Calculated properties

The (001) face of CoW$_2$B$_2$ (Immm) (terminated by half a plane of CoB$_2$ over W) was studied in r2SCAN meta-GGA, where its surface energy equals 3.79 J m-2. The (20-3) face of Bi$_5$Se$_5$S$_2$ (C2/m) was studied in r²SCAN+rVV10, where its surface energy equals 0.40 J m-2. The (170) surface of Zr2CuGe4 (Cmcm) was studied in r2SCAN meta-GGA, where its surface energy equals 1.44 J m-2. The (11-20) face of AlCaSiH (P3m1) (8.2 Å thick) was studied in HSE06 hybrid DFT, where its surface energy equals 0.97 J m-2. Within r2SCAN meta-GGA, the (0001) face of Pt$_3$B$_2$ (R-3c) is found to have a surface energy of 1.56 J m-2. Within r2SCAN meta-GGA, the (010) face of Zn$_2$MgO$_3$ (Imm2) (terminated by ZnO over MgO) is found to have a surface energy of 1.17 J m-2. The (0001) face of AlPbIO$_6$ (P312) was studied in r²SCAN+rVV10, where its surface energy equals 0.60 J m-2. Within DFT-LDA, the (110) surface of PdNi2Al3 (P4/mmm) (8.2 Å film) (remark: doubtful: it includes the strain energy of another functional's geometry) is found to have a surface energy of 1.75 J m-2.